TiCl4 in P21/c; vdW-DF2; volume of the conventional unit cell: 622.0 Å³; number of formula units Z: 4; volume per atom: 31.10 Å³
Zn₃Pd₂Y in P6/mmm; r²SCAN; volume of the conventional unit cell (6 atoms): 101.5 Å³; volume per atom: 16.91 Å³
BiCo₂V in I4/mmm; r²SCAN; volume of the conventional unit cell: 290.9 Å³; number of formula units Z: 4
GaZnAu₂La in I4̄m2; r²SCAN; volume of the conventional unit cell (Z = 2): 210.1 Å³